Simulation summary

Ni7Rh3 (C2/m) | r2SCAN (remark: 75% if the elements aren't told apart) | proportion of the equilibrium particle surface occupied by the dominant facet type: 39 %